Computed values

r2SCAN meta-GGA run on tetragonal Ga2TaHf2 [P4/mbm, tetragonal] finished: nearest neighbours (Ga–Ga) = 2.50 Å, nearest neighbours (Hf–Ga) = 2.69 Å, nearest neighbours (Ta–Ga) = 2.79 Å
GFN1-xTB (tight binding) run on TiMoS4 [R3m], -2.4% uniaxial strain along [1-100] (remark: doubtful: it relaxed to a cell whose proportions differ from the given one's by over 8%) finished: calculated smallest direct gap = 0.405 eV
r2SCAN meta-GGA run on monoclinic Ag3YCl6 [C2/m, monoclinic] finished: shear modulus = 7 GPa, Young's modulus = 20 GPa
r2SCAN meta-GGA run on orthorhombic MnCa3P3 [Imm2, orthorhombic] finished: electrons per atom (filled shells, Mn 3d) = 5.6, band centre from the Fermi level (filled shells, Mn 3d) = -3.12 eV, electrons per atom (filled shells, P 3p) = 4.7, band centre from the Fermi level (filled shells, P 3p) = -2.01 eV
DD-RSH-CAM run on antifluorite Na2S [Fm-3m], S vacancy (remark: further charges may be stable) finished: transition level above valence band (+2/+1) = 2.41 eV, transition level below conduction band (+2/+1) = 2.53 eV, transition level above valence band (+1/0) = 3.44 eV, transition level below conduction band (+1/0) = 1.51 eV
HSE06 hybrid DFT run on substitutional As at the SiO2/Si(001) interface, Si site, rough interface model, 1.69 x 10^14 cm^-2 (remark: another sort of site lies lower; a nearly equal site gives another shift; an idealized interface; this method failed its lab check) finished: segregation energy (from the interior of Si) = 0.00 eV
HSE03 run on hexagonal Al3AgLa3Ge2(10-10) surface [P-62m, hexagonal], 12.6-Å-thick slab finished: work function = 2.4 eV
HSE06 hybrid DFT run on zinc-blende aluminium arsenide, As-site vacancy paired with substitutional Be on the Al site (V_As–Be_Al) (remark: the host may rearrange around Be_Al–v_As(-2); shallow levels aren't counted) finished: lowest stable charge = -2 e